Calculated properties

DFT (r2SCAN) predicts that Co2GaGe2 (P-3m1, no. 164) has a D_calc of 8.23 g/cm3, an energy relative to the most stable decomposition products of 50 meV/atom, a cohesive energy of the solid of 4.08 eV atom⁻¹ and a D(EF) of 0.30 per eV per atom.
r²SCAN+rVV10 gives hafnium silicon aluminum oxide glass (Si/(Hf+Si+Al) = 0.37, Al/(Hf+Si+Al) = 0.23) (remark: a learned potential made the glass) a material density of 5.452 g/cm3, a tensile modulus of 120.068 GPa, an avg. CN of cations of 4.981, a mean bond distance of 1.896 Å and a formation energy of -3.296 eV atom⁻¹.